## Sr6Pd2Au (P-31m, no. 162)
DFT-r2SCAN results
elastic constant (C11): 38.2 GPa
elastic constant (C12): 18.9 GPa
elastic constant (C13): 18.2 GPa
elastic constant (C33): 40.2 GPa
elastic constant (C44): 12.0 GPa
elastic constant (C15): 0.8 GPa

## MgO(100) [Fm-3m] on top of 6H SiC(10-10)
r2SCAN+rVV10 results
remark: this method missed its lab check
valence offset (film less substrate): -0.97 eV
conduction offset (film less substrate): 2.45 eV

## CsSr2PuCl8 (Pmmm)
DFT-HSE06 results
calculated least direct gap: 3.52 eV

## Cu2BeSiSe4 (I-42m, no. 121)
r2SCAN with spin–orbit coupling results
remark: The undoped crystal's own electrons and holes change the coefficient by 10 μV/K or more up to 10¹⁸ per cm³ at 900 K, and the second set's often at heavier doping and lower temperature too. Those values hang on the gap, and on giving electrons and holes the same relaxation time. r2SCAN usually makes a gap too narrow. HSE06 gives these bands a gap of 1.63 eV
undoped conductivity over relaxation time (600 K): 0.00058 ×10¹⁸ per Ω m s
undoped conductivity over relaxation time (900 K): 0.026 ×10¹⁸ per Ω m s

## (100)-oriented HfPtPd2 surface (I4/mmm, no. 139), 4.0 Å thin film
DFT-r2SCAN results
work function: 4.5 eV

## ScWN3 (P21/m), interstitial N
r2SCAN with HSE06 band edges results
remark: further charges may be stable
unpaired electrons (charge +3): 0.00
unpaired electrons (charge +1): 0.00
unpaired electrons (charge 0): 1
unpaired electrons (charge -1): 0.00
unpaired electrons (charge -3): 0.00

## BaRuFeS6 (P-6m2, no. 187)
DFT-r2SCAN results
lowest optical phonon at the zone centre (negative if imaginary): 26.57 cm⁻¹

## ordered ScIn0.8Al0.2 (P4/mmm, no. 123)
DFT-r2SCAN results
electrons per atom (filled shells, Sc 3d): 1.9
band centre from the Fermi level (filled shells, Sc 3d): -1.47 eV
electrons per atom (filled shells, In 5s): 1.1
band centre from the Fermi level (filled shells, In 5s): -5.94 eV
electrons per atom (filled shells, In 5p): 2.4
band centre from the Fermi level (filled shells, In 5p): -2.58 eV

## Y2Pt4Ga3Al (P-4m2)
DFT-r2SCAN results
interband ε2 (0.5 eV): 82
interband ε2 (0.75 eV): 66
interband ε2 (1 eV): 40
interband ε2 (1.25 eV): 27
interband ε2 (1.5 eV): 23
interband ε2 (2 eV): 13

## Co2Mn3Sn(PO4)6 (P1, no. 1)
r2SCAN+U results
magnetisation: 0.30 T

## SrFe2OS2 (Pmmn, no. 59), evaluated at temperature T = 300 K
DFT-r2SCAN results
lattice thermal conductivity (a): 5.5 W/(m K)
lattice thermal conductivity (b): 3.9 W/(m K)
lattice thermal conductivity (c): 3.8 W/(m K)

## Ni5In3Ge2 (Cmcm)
DFT-r2SCAN results
reflectance (450 nm): 42 %
reflectance (550 nm): 45 %
reflectance (633 nm): 51 %
reflectance (650 nm): 51 %

## Ba4Mo3O10 (P21, no. 4)
DFT-HSE06 results
calculated least direct gap: 1.28 eV
density: 6.36 g/cm³
energy above competing phases: 41 meV/atom

## monoclinic LaTaO4
DFT-PBEsol results
formation energy: -3.3 eV per atom

## CaAu2SiTe4 (I222, no. 23)
r2SCAN+rVV10 results
hole mass (along b): 0.46 m_e
hole mass (along c): 0.49 m_e
hole mass (along a): 2.7 m_e

## SrLaTe2 (R-3m, no. 166)
derived from r2SCAN and from the RPA on formation and cohesion (on r2SCAN's orbitals) results
excess of the RPA's formation energy over the functional's: 0.106 eV per atom

## K4Nb8SiO18(PO4)4 (P-4m2), self-trapped hole
DFT-r2SCAN results
remark: By its imaginary polar vibration the perfect crystal would distort at 0 K, and these numbers are for the undistorted form
trapping energy: 1.31 eV
level above valence band: 2.73 eV
distortion energy: 1.39 eV
hopping barrier: 0.68 eV

## LiInGe2O6 (C2/c, no. 15)
r2SCAN+rVV10 results
density: 5.04 g/cm³
energy above competing phases: 35 meV/atom
cohesive energy: 4.89 eV/atom

## melt-quenched amorphous Si33.33O66.67 (at.%), Ni interstitial, mean across sites
DFT-HSE06 results
remark: this method failed its lab check; a learned potential made the glass; HSE06 spreads holes too much in silica
effective correlation energy U (charge +1): 3.22 eV

## Cs2Hg2SnBr4 (I4/mmm, no. 139)
DFT-HSE06 results
calculated band gap with spin-orbit coupling: 0.00 eV

## crystalline Nb3TiN4 on amorphous ZrO2 with 7 O/nm² between them
r2SCAN with HSE06 band edges results
remark: a learned potential made the glass; doubtful
hole barrier: 2.764 eV

## BiSb7Te12 (C2/m, no. 12)
r2SCAN+rVV10 results
calculated band gap: 0.3 eV

## ordered CrZr0.5Ti0.5N2 (C2/m, no. 12), ↑↑↓
LDA (VWN) results
net magnetic moment: 0.1 μB per atom

## Ba5As2 (C2/c)
DFT-r2SCAN results
volume: 43 Å³ per atom

## CaGe(PO4)2 (C2/m), (11-2) surface, ending in O over O, from the bulk band edges
DFT-r2SCAN results
surface ionization energy: 8.2 eV

## GdY3O6 (C2, no. 5), evaluated at temperature T = 600 K
DFT-r2SCAN results
lattice thermal conductivity within one 100 nm grain (a): 3.1 W/(m K)
lattice thermal conductivity within one 100 nm grain (b): 3.2 W/(m K)
lattice thermal conductivity within one 100 nm grain (c): 3.2 W/(m K)

## ordered Ta0.5Nb2.5Ir (I4/mmm, no. 139)
DFT-r2SCAN results
volume: 17 Å³ per atom

## chloranil (C6Cl4O2), -1.5% (001) biaxial strain
GW (G0W0@r2SCAN) results
calculated band gap: 4.1 eV

## BaCO3 (R3m, no. 160)
DFT-r2SCAN results
remark: signs depend on the cell's orientation
second-harmonic coefficient (d22): 3.46 pm/V
second-harmonic coefficient (d33): -1.15 pm/V
second-harmonic coefficient (d31): 0.49 pm/V

## Sr2RhPdZn (Imm2, no. 44)
DFT-r2SCAN results
field gradient Vzz (Sr): 5.22 ×10²¹ V/m²
field gradient's asymmetry (Sr): 0.98
quadrupole coupling size (Sr): 38.5 MHz
highest NQR line (Sr): 5.88 MHz
field gradient Vzz (Rh): -9.73 ×10²¹ V/m²
field gradient's asymmetry (Rh): 0.63

## Mo3Cr5 (P4/mmm, no. 123)
DFT-HSE06 results
volume: 13 Å³ per atom

## SrIrO4 (Cm, no. 8)
DFT-HSE06 results
calculated band gap: 2.0 eV